First-principles data

HSE run on Na2Er2B2TeO10 (P21/c) finished: optical permittivity ε_opt = 3.05, optical refractive index = 1.75, refractive index anisotropy (Δn) = 0.022, sub-bandgap reflectance = 0.074, electronic dipole polarizability = 19.5 Å³ per formula unit
r²SCAN run on pseudocubic Si₃P₄ (P-43m, No. 215) finished: optical permittivity ε_opt = 11.5, ionic contribution to the dielectric constant = 1.57, optical refractive index = 3.40, refractive index anisotropy (Δn) = 0.000, sub-bandgap reflectance = 0.297, electronic dipole polarizability = 24.4 Å³ per formula unit
GGA-PBEsol run on InNi4 (Immm), spins alternating (010) planes finished: magnetic moment = 0.00 μB/atom
r²SCAN run on K2Cr2NpS6 (C2/m) finished: saturation magnetization = 0.40 T